First-principles data

lanthanum orthotellurate (P2₁2₁2₁), electron carriers by r²SCAN + SOC => thermopower at 900 K for a doping level of 1e+18 cm⁻³ -596 uV/K, thermopower at 900 K for a doping level of 1e+19 cm⁻³ -399 uV/K, thermopower at 900 K for a doping level of 1e+20 cm⁻³ -209 uV/K, thermopower at 900 K for a doping level of 1e+21 cm⁻³ -54 uV/K
titanium vanadium silicide Ti₂VSi₃ (Amm2), at a pressure of 12 GPa by PET-OMat-S (machine-learned potential) => lowest zone-center optical phonon frequency (negative if imaginary) 177.9 cm⁻¹